Calculated properties

With G0W0@r2SCAN, with spin-orbit coupling where it matters, at 300 K, we obtain for LaGaO3 (lanthanum gallate) (Pm-3m) a valence-band density of states mass from G₀W₀ of 2.48 m₀.